Simulation summary

| crystal | symmetry | functional | result | measured |
|---|---|---|---|---|
| Ti2VMo5 | I4/mmm | DFT-r2SCAN | shear modulus 41.2 GPa; Young's modulus E 116 GPa; Poisson's ratio 0.41; density 8.52 g/cm³; bulk modulus −V(∂P/∂V) 217 GPa; universal anisotropy index (5G_V/G_R + K_V/K_R − 6) 2.1 | - |
| Mg6Sn5Bi | Immm | DFT-r2SCAN | shear modulus 8.2 GPa; Young's modulus E 23.4 GPa; Poisson's ratio 0.42; density 5.46 g/cm³; bulk modulus −V(∂P/∂V) 49.4 GPa; universal anisotropy index (5G_V/G_R + K_V/K_R − 6) 5.1 | - |
| Ni2PdP | Cmcm | DFT-r2SCAN | shear modulus 68 GPa; Young's modulus E 182 GPa | - |
| SrNb8O14 | Pbam | DFT-PBEsol | shear modulus 104 GPa; Young's modulus E 262 GPa | - |
| TaAgZn2 | P4/mmm | DFT-r2SCAN | shear modulus 57.0 GPa; Young's modulus E 150 GPa; Poisson's ratio 0.32; density 11.2 g/cm³; bulk modulus −V(∂P/∂V) 135 GPa; universal anisotropy index (5G_V/G_R + K_V/K_R − 6) 1.5 | - |
| ScTi2AlN | P4/mmm | DFT-r2SCAN | shear modulus 69.7 GPa; Young's modulus E 181 GPa; Poisson's ratio 0.30; density 4.06 g/cm³; bulk modulus −V(∂P/∂V) 150 GPa; universal anisotropy index (5G_V/G_R + K_V/K_R − 6) 1.1 | - |
| SrVN2 | P21/c | DFT-r2SCAN | shear modulus 37.2 GPa; Young's modulus E 98.9 GPa; Poisson's ratio 0.33; density 4.63 g/cm³; bulk modulus −V(∂P/∂V) 92.3 GPa; universal anisotropy index (5G_V/G_R + K_V/K_R − 6) 1.6 | - |
| Sr3In9Ga2 | Immm | DFT-r2SCAN | shear modulus 16.4 GPa; Young's modulus E 43.5 GPa; Poisson's ratio 0.33; density 6.28 g/cm³; bulk modulus −V(∂P/∂V) 41.5 GPa; universal anisotropy index (5G_V/G_R + K_V/K_R − 6) 0.18 | - |
| CaLaPd4In2 | P-6m2 | DFT-r2SCAN | shear modulus 29.8 GPa; Young's modulus E 79.2 GPa; Poisson's ratio 0.33; density 8.10 g/cm³; bulk modulus −V(∂P/∂V) 74.8 GPa; universal anisotropy index (5G_V/G_R + K_V/K_R − 6) 0.21 | - |
| ZrNCl | R-3m | r2SCAN+rVV10 | shear modulus 26.6 GPa; Young's modulus E 68.7 GPa; Poisson's ratio 0.29; density 4.50 g/cm³; bulk modulus −V(∂P/∂V) 39.8 GPa; universal anisotropy index (5G_V/G_R + K_V/K_R − 6) 4.5 | - |
| Sc3SiN2 | P63/mmc | DFT-r2SCAN | shear modulus 114 GPa; Young's modulus E 274 GPa; Poisson's ratio 0.20; density 3.83 g/cm³; bulk modulus −V(∂P/∂V) 153 GPa; universal anisotropy index (5G_V/G_R + K_V/K_R − 6) 0.01 | - |
| CoPtF6 | P-31c | r2SCAN+U | shear modulus 29.1 GPa; Young's modulus E 75.3 GPa; Poisson's ratio 0.29; density 6.36 g/cm³; bulk modulus −V(∂P/∂V) 59.6 GPa; universal anisotropy index (5G_V/G_R + K_V/K_R − 6) 0.67 | CoPtF6 (LiSbF6 type, R-3): density = 6.09 g/cm³ (powder) |